At the r²SCAN level, Y$_{14}$ScMg (#38) shows an interstitial electron count per f.u. of 0.22.
According to r²SCAN+rVV10, BaIr (P63/mmc) has an interstitial electron count per f.u. of 0.05.
At the r²SCAN level, Y5Ag2In (I4/mcm) shows an interstitial electron count per f.u. of 0.37.
According to r²SCAN, Ba6Cu2Al (Immm) has an interstitial electron count per f.u. of 0.30.